Calculated properties

At the Boltzmann equation in r2SCAN+rVV10, with Cd's mass set to 200.6 level, CdZnSn2As4 (I-4, No. 82) (temperature: 300, mass of: Cd, mass: 200.6) shows a directionally averaged κL at 300 K from the r2SCAN phonon BTE with one element's mass altered of 7.71 W/(m K), a maximum directional κL at 300 K from the r2SCAN phonon Boltzmann transport equation with one element's mass modified of 7.84 W/(m K), a κ_lat along the lowest-conductivity axis (T = 300 K, BTE, r²SCAN, mass of one atomic species changed) of 7.44 W/(m K), a ratio of maximum to minimum directional lattice thermal conductivity at 300 K from the Boltzmann transport equation with r2SCAN and an altered atomic mass for one element of 1.05, a r2SCAN BTE isotope-pure κph at T = 300 K, averaged over directions, with one element assigned a different mass of 7.90 W/(m K) and a mean relative phonon linewidth at 300 K (BTE, r2SCAN, one element's mass changed) of 1.03 %.